DFT results

Task: estimate the PBEsol result for antifluorite Li2Se (Fm-3m).
Answer: unit cell volume (Z = 4) 210.3 Å³

Q: What does SevenNet-l3i5 (machine-learned potential) give for calcium sulfate (F$\bar{4}$3m)?
A: The cell volume V is 616.5 Å³ and the number of atoms in the cell is 24.

Q: What does r2SCAN give for the Y-Zn-Al-Ga compound Y$_2$Zn$_4$AlGa$_3$ (C222)?
A: The cell volume is 358.7 Å³, the number of formula units Z is 2 and the volume per atom is 17.94 Å³.

Task: estimate the PET-OMAD-S+D3(BJ) (machine-learned potential) result for indium gallium aluminum nitride (In$_4$GaAlN$_6$) (P3m1).
Answer: volume of the conventional unit cell (12 atoms) 164.4 Å³

Task: estimate the PET-OMat-S (machine-learned potential) result for lanthanum manganite (Imma).
Answer: volume of the conventional unit cell 248.9 Å³ and number of atoms in the cell 20

Q: What does PET-OMAD-S+D3(BJ) (machine-learned potential) give for AlBN$_2$ (P$\bar{4}$m2)?
A: The cell volume V is 31.80 Å³ and the number of formula units Z is 1.

Q: What does HSE06 give for Hf$_4$CO$_3$ (Pm$\bar{3}$m)?
A: The unit-cell volume is 94.48 Å³ and the number of atoms in the cell is 8.

Task: estimate the HSE06+D3 result for CdGa$_4$P$_4$S (R3m).
Answer: cell volume (hexagonal axes) 616.2 Å³ and number of atoms in the cell 30

Q: What does PBEsol give for the Sr-Ag-Ga-Sn compound SrAg$_2$GaSn (Imm2)?
A: The conventional cell volume is 227.2 Å³ and the number of atoms in the cell is 10.

Task: estimate the LDA result for Sr2Pb4O4Br3Cl (P1).
Answer: conventional cell volume 326.4 Å³ and number of formula units Z 1

Task: estimate the PET-MAD-S 1.6 (machine-learned potential) result for potassium astatide (F$\bar{4}$3m).
Answer: unit-cell volume 561.4 Å³ and number of atoms in the cell 8

Task: estimate the PBE result for tetragonal perovskite strontium stannate.
Answer: unit-cell volume 274.1 Å³ and number of formula units Z 4

Task: estimate the PET-OMAD-S (machine-learned potential) result for Zn$_5$Se$_2$Te$_3$ (I$\bar{4}$m2).
Answer: volume of the unit cell 513.8 Å³, number of formula units Z 2 and volume per atom 25.69 Å³

Task: estimate the MACE-MPA-0 (machine-learned potential) result for lithium dysprosium sulfide (LiDyS$_2$) (R$\bar{3}$m).
Answer: unit-cell volume (hexagonal axes) 245.4 Å³ and number of formula units Z 3

Task: estimate the r2SCAN result for Ni$_6$GeSi$_2$ (P$\bar{6}$2m).
Answer: cell volume (9 atoms) 99.30 Å³

Task: estimate the PET-OMAD-S+D3(BJ) (machine-learned potential) result for AgCuIn$_2$S$_2$Te$_2$ (C2).
Answer: unit cell volume 408.3 Å³ and number of formula units Z 2

Q: What does PET-MAD-S 1.6 (machine-learned potential) give for LaRu$_2$GeSi (I4mm)?
A: The conventional cell volume is 184.3 Å³, the number of formula units Z is 2 and the volume per atom is 18.43 Å³.

Q: What does AM05 give for Ti3CuZn2 (P4/mmm)?
A: The unit cell volume is 87.15 Å³, the number of atoms in the cell is 6 and the volume per atom is 14.53 Å³.

Task: estimate the r2SCAN+D4 result for LuOF (P21/c).
Answer: volume of the conventional unit cell 158.8 Å³, number of atoms in the cell 12 and volume per atom 13.23 Å³

Task: estimate the SOGGA result for lithium gold silicide (LiAuSi$_2$) (P$\bar{6}$m2).
Answer: unit cell volume 113.8 Å³ and number of formula units Z 1

Task: estimate the r2SCAN+U result for barium calcium manganese oxide (Ba$_7$Ca$_2$Mn$_5$O$_{20}$) (Amm2).
Answer: volume of the unit cell 2013 Å³ and number of formula units Z 4

Q: What does non-SCC DFTB (tight binding) give for low cristobalite (silica)?
A: The cell volume V (Z = 4) is 162.2 Å³ and the volume per atom is 13.52 Å³.

Task: estimate the PBEsol result for Al$_2$PSb (R3m).
Answer: unit cell volume (hexagonal axes) 295.5 Å³ and number of atoms in the cell 12

Task: estimate the PBEsol result for Sr$_4$SbAsBr$_2$ (I$\bar{4}$m2).
Answer: cell volume 533.7 Å³ and number of atoms in the cell 16